In4S3 [P2/m]
functional: DFT-r2SCAN
formation energy: -0.6 eV/atom

Zr₂VC₃ [P4/mmm]
functional: DFT-HSE06
remark: doubtful: it includes the strain energy of another functional's geometry
formation energy: -0.7 eV/atom

La₂Ru₂Ga [Cmce]
functional: DFT-r2SCAN
formation energy: -0.5 eV/atom

DyPdIn [P6̄2m]
functional: DFT-r2SCAN
formation energy: -0.9 eV/atom

AgIn₃Sb₂Te₂ [P4̄m2]
functional: r2SCAN+rVV10
formation energy: -0.3 eV/atom

SrRuSn₃ [I4mm]
functional: DFT-r2SCAN
formation energy: -0.4 eV/atom

Ag₂HgSe₂ [P2₁/c]
functional: r2SCAN+rVV10
formation energy: -0.2 eV/atom

ZrNiPd [C2/m]
functional: DFT-r2SCAN
formation energy: -0.6 eV/atom